Compound & Symmetry & Method & r2SCAN electron mean free path at room temperature, including any spin-orbit correction [nm] & Phonon-limited electrical resistivity at room temperature (r2SCAN, including any spin-orbit correction) [micro-ohm cm] \\
\hline
Ti$_{3}$CuO & Cmcm & phonons alone in r²SCAN, at 300 K & 2.0 & 88.69 \\